First-principles data

Calculations on CrBaF₅ [P2₁2₁2₁] with r²SCAN+U yield a rms displacement at 298 K (Ba, a) of 0.103 Å, a rms displacement at 298 K (Ba, b) of 0.097 Å, a rms displacement at 298 K (Ba, c) of 0.091 Å, a rms displacement at 298 K (Cr, a) of 0.086 Å, a rms displacement at 298 K (Cr, b) of 0.084 Å and a rms displacement at 298 K (Cr, c) of 0.078 Å.

With DFT-r2SCAN, we obtain for InSeO₄H [P-1] a rms displacement at 298 K (Se, a) of 0.086 Å, a rms displacement at 298 K (Se, b) of 0.097 Å, a rms displacement at 298 K (Se, c) of 0.098 Å, a rms displacement at 298 K (O, a) of 0.100 Å, a rms displacement at 298 K (O, b) of 0.126 Å and a rms displacement at 298 K (O, c) of 0.127 Å.

With r²SCAN+U, we obtain for V₆BaO₁₁ [Cmcm] a rms displacement at 298 K (Ba, a) of 0.070 Å, a rms displacement at 298 K (Ba, b) of 0.073 Å, a rms displacement at 298 K (Ba, c) of 0.073 Å, a rms displacement at 298 K (V, a) of 0.061 Å, a rms displacement at 298 K (V, b) of 0.070 Å and a rms displacement at 298 K (V, c) of 0.068 Å.

Calculations on La₂NTeF [I-4m2] with DFT-r2SCAN yield a rms displacement at 298 K (La, c) of 0.084 Å, a rms displacement at 298 K (La, perpendicular to c) of 0.087 Å, a rms displacement at 298 K (N, c) of 0.096 Å, a rms displacement at 298 K (N, perpendicular to c) of 0.084 Å, a rms displacement at 298 K (Te, c) of 0.104 Å and a rms displacement at 298 K (Te, perpendicular to c) of 0.102 Å.

Calculations on Mg2PN3 [Cmc21] with DFT-r2SCAN yield a rms displacement at 298 K (Mg, a) of 0.067 Å, a rms displacement at 298 K (Mg, b) of 0.069 Å, a rms displacement at 298 K (Mg, c) of 0.084 Å, a rms displacement at 298 K (P, a) of 0.054 Å, a rms displacement at 298 K (P, b) of 0.051 Å and a rms displacement at 298 K (P, c) of 0.052 Å.

With r²SCAN+rVV10, we obtain for GaTlI₄ [P2₁/c] a rms displacement at 298 K (Tl, a) of 0.206 Å, a rms displacement at 298 K (Tl, b) of 0.244 Å, a rms displacement at 298 K (Tl, c) of 0.259 Å, a rms displacement at 298 K (Ga, a) of 0.191 Å, a rms displacement at 298 K (Ga, b) of 0.178 Å and a rms displacement at 298 K (Ga, c) of 0.167 Å.

With r²SCAN+rVV10, we obtain for orthorhombic CaCsI₃ a rms displacement at 298 K (I, a) of 0.194 Å, a rms displacement at 298 K (I, b) of 0.186 Å and a rms displacement at 298 K (I, c) of 0.198 Å.

Calculations on PbPd₂Tb₂ [P4/mbm] with DFT-r2SCAN yield a rms displacement at 298 K (Tb, c) of 0.086 Å, a rms displacement at 298 K (Tb, perpendicular to c) of 0.102 Å, a rms displacement at 298 K (Pd, c) of 0.115 Å, a rms displacement at 298 K (Pd, perpendicular to c) of 0.098 Å, a rms displacement at 298 K (Pb, c) of 0.117 Å and a rms displacement at 298 K (Pb, perpendicular to c) of 0.093 Å.

With DFT-r2SCAN, we obtain for TiSc₂CaO₆ [R3] a rms displacement at 298 K (O, c) of 0.080 Å and a rms displacement at 298 K (O, perpendicular to c) of 0.076 Å.

Calculations on Nb₁₄S₅ [Pnma] with DFT-r2SCAN yield a rms displacement at 298 K (Nb, a) of 0.060 Å, a rms displacement at 298 K (Nb, b) of 0.062 Å, a rms displacement at 298 K (Nb, c) of 0.062 Å, a rms displacement at 298 K (S, a) of 0.066 Å, a rms displacement at 298 K (S, b) of 0.063 Å and a rms displacement at 298 K (S, c) of 0.067 Å.

Calculations on Y₂CoS₂O₁₄Te₂ [P-1] with r²SCAN+U yield a rms displacement at 298 K (Y, a) of 0.086 Å, a rms displacement at 298 K (Y, b) of 0.080 Å, a rms displacement at 298 K (Y, c) of 0.084 Å, a rms displacement at 298 K (Co, a) of 0.085 Å, a rms displacement at 298 K (Co, b) of 0.088 Å and a rms displacement at 298 K (Co, c) of 0.083 Å.

With DFT-r2SCAN, we obtain for Sr2BN2Cl [Pnma] a rms displacement at 298 K (N, a) of 0.119 Å, a rms displacement at 298 K (N, b) of 0.111 Å, a rms displacement at 298 K (N, c) of 0.106 Å, a rms displacement at 298 K (Cl, a) of 0.124 Å, a rms displacement at 298 K (Cl, b) of 0.116 Å and a rms displacement at 298 K (Cl, c) of 0.116 Å.

With DFT-r2SCAN, we obtain for RhO₂H [Pmn2₁] a rms displacement at 298 K (H, a) of 0.124 Å, a rms displacement at 298 K (H, b) of 0.115 Å and a rms displacement at 298 K (H, c) of 0.119 Å.

Calculations on NbO₅P [Pna2₁] with DFT-r2SCAN yield a rms displacement at 298 K (O, a) of 0.119 Å, a rms displacement at 298 K (O, b) of 0.118 Å and a rms displacement at 298 K (O, c) of 0.118 Å.

With r²SCAN+rVV10, we obtain for Zn₂Ag₂Ba₃P₄ [P-3m1] a rms displacement at 298 K (P, c) of 0.108 Å and a rms displacement at 298 K (P, perpendicular to c) of 0.087 Å.

With DFT-r2SCAN, we obtain for IrCaO₄ [P2₁] a rms displacement at 298 K (O, a) of 0.081 Å, a rms displacement at 298 K (O, b) of 0.088 Å and a rms displacement at 298 K (O, c) of 0.086 Å.

Calculations on SnCrSe₃ [P2₁/m] with r²SCAN+rVV10 yield a rms displacement at 298 K (Cr, a) of 0.081 Å, a rms displacement at 298 K (Cr, b) of 0.083 Å, a rms displacement at 298 K (Cr, c) of 0.098 Å, a rms displacement at 298 K (Sn, a) of 0.097 Å, a rms displacement at 298 K (Sn, b) of 0.106 Å and a rms displacement at 298 K (Sn, c) of 0.121 Å.

Calculations on monoclinic HfO₂ with DFT-r2SCAN yield a rms displacement at 298 K (Hf, a) of 0.052 Å, a rms displacement at 298 K (Hf, b) of 0.050 Å, a rms displacement at 298 K (Hf, c) of 0.052 Å, a rms displacement at 298 K (O, a) of 0.068 Å, a rms displacement at 298 K (O, b) of 0.071 Å and a rms displacement at 298 K (O, c) of 0.071 Å.

With DFT-r2SCAN, we obtain for SnZn₂SiAs₄ [I-4] a rms displacement at 298 K (Zn, c) of 0.107 Å, a rms displacement at 298 K (Zn, perpendicular to c) of 0.107 Å, a rms displacement at 298 K (Sn, c) of 0.090 Å, a rms displacement at 298 K (Sn, perpendicular to c) of 0.092 Å, a rms displacement at 298 K (Si, c) of 0.085 Å and a rms displacement at 298 K (Si, perpendicular to c) of 0.088 Å.

Calculations on ZnV2O4 [I41/a] with r²SCAN+U yield a rms displacement at 298 K (Zn, c) of 0.072 Å, a rms displacement at 298 K (Zn, perpendicular to c) of 0.073 Å, a rms displacement at 298 K (V, c) of 0.062 Å, a rms displacement at 298 K (V, perpendicular to c) of 0.062 Å, a rms displacement at 298 K (O, c) of 0.069 Å and a rms displacement at 298 K (O, perpendicular to c) of 0.070 Å.

Calculations on monoclinic wolframite-type CuWO4 [P2/c] with DFT-r2SCAN yield a rms displacement at 298 K (O, a) of 0.081 Å, a rms displacement at 298 K (O, b) of 0.077 Å and a rms displacement at 298 K (O, c) of 0.083 Å.

With r²SCAN+rVV10, we obtain for Ba₄Se₃S [R-3m] a rms displacement at 298 K (Ba, c) of 0.101 Å, a rms displacement at 298 K (Ba, perpendicular to c) of 0.099 Å, a rms displacement at 298 K (Se, c) of 0.104 Å, a rms displacement at 298 K (Se, perpendicular to c) of 0.103 Å, a rms displacement at 298 K (S, c) of 0.107 Å and a rms displacement at 298 K (S, perpendicular to c) of 0.105 Å.

With r²SCAN+rVV10, we obtain for HfSe₂ [R-3m] a rms displacement at 298 K (Hf, c) of 0.132 Å, a rms displacement at 298 K (Hf, perpendicular to c) of 0.085 Å, a rms displacement at 298 K (Se, c) of 0.108 Å and a rms displacement at 298 K (Se, perpendicular to c) of 0.092 Å.

Calculations on RhCrZnO₄ [Imma] with r²SCAN+U yield a rms displacement at 298 K (Rh, a) of 0.054 Å, a rms displacement at 298 K (Rh, b) of 0.051 Å, a rms displacement at 298 K (Rh, c) of 0.052 Å, a rms displacement at 298 K (O, a) of 0.067 Å, a rms displacement at 298 K (O, b) of 0.067 Å and a rms displacement at 298 K (O, c) of 0.067 Å.

With DFT-r2SCAN, we obtain for RaZnAsF [P4/nmm] a rms displacement at 298 K (F, c) of 0.120 Å and a rms displacement at 298 K (F, perpendicular to c) of 0.110 Å.

With r²SCAN+U, we obtain for V₂SiO₄ [Pnma] a rms displacement at 298 K (O, a) of 0.075 Å, a rms displacement at 298 K (O, b) of 0.074 Å and a rms displacement at 298 K (O, c) of 0.069 Å.

Calculations on MoAlCa₂O₆ [P2₁/c] with r²SCAN+U yield a rms displacement at 298 K (Ca, a) of 0.081 Å, a rms displacement at 298 K (Ca, b) of 0.082 Å, a rms displacement at 298 K (Ca, c) of 0.081 Å, a rms displacement at 298 K (Al, a) of 0.061 Å, a rms displacement at 298 K (Al, b) of 0.059 Å and a rms displacement at 298 K (Al, c) of 0.059 Å.

With DFT-r2SCAN, we obtain for HfLa₂O₅ [Pnma] a rms displacement at 298 K (O, a) of 0.108 Å, a rms displacement at 298 K (O, b) of 0.088 Å and a rms displacement at 298 K (O, c) of 0.097 Å.

Calculations on CrBiGeO₆ [P4₂nm] with r²SCAN+U yield a rms displacement at 298 K (Bi, c) of 0.047 Å, a rms displacement at 298 K (Bi, perpendicular to c) of 0.056 Å, a rms displacement at 298 K (Cr, c) of 0.049 Å, a rms displacement at 298 K (Cr, perpendicular to c) of 0.056 Å, a rms displacement at 298 K (Ge, c) of 0.049 Å and a rms displacement at 298 K (Ge, perpendicular to c) of 0.058 Å.

Calculations on CaSr₂BN₃ [P4/mmm] with DFT-r2SCAN yield a rms displacement at 298 K (N, c) of 0.137 Å and a rms displacement at 298 K (N, perpendicular to c) of 0.114 Å.

With DFT-r2SCAN, we obtain for Cu4PtO5 [P2/m] a rms displacement at 298 K (O, a) of 0.088 Å, a rms displacement at 298 K (O, b) of 0.070 Å and a rms displacement at 298 K (O, c) of 0.087 Å.

Calculations on ThAgTlSe₃ [Cmcm] with r²SCAN+rVV10 yield a rms displacement at 298 K (Tl, a) of 0.166 Å, a rms displacement at 298 K (Tl, b) of 0.155 Å, a rms displacement at 298 K (Tl, c) of 0.257 Å, a rms displacement at 298 K (Ag, a) of 0.134 Å, a rms displacement at 298 K (Ag, b) of 0.169 Å and a rms displacement at 298 K (Ag, c) of 0.112 Å.